Crystal & Space group & Method & High-frequency dielectric constant ε∞ (r2SCAN) \\
\hline
ZnICl & I212121 & r²SCAN & 3.32 \\